Calculated properties

According to BEEF-vdW, TaNb intermetallic (space group Fd-3m) has a conventional cell volume of 292.5 Å³ and a number of formula units Z of 8.
According to r²SCAN+rVV10, Rb<sub>3</sub>Hg<sub>2</sub>Cl<sub>5</sub>F<sub>2</sub> (space group I4/mmm) has a conventional cell volume (Z = 2) of 673.0 Å³.
According to r²SCAN+rVV10+SOC, LaRuZn intermetallic (space group P-62m) has a conventional cell volume of 177.5 Å³, a number of formula units Z of 3 and a volume per atom of 19.72 Å³.
At the r2SCAN meta-GGA level, TbTiTaN<sub>4</sub> (terbium titanium tantalum nitride) (space group P2<sub>1</sub>/c) shows a conventional cell volume of 323.7 Å³ and a number of atoms in the cell of 28.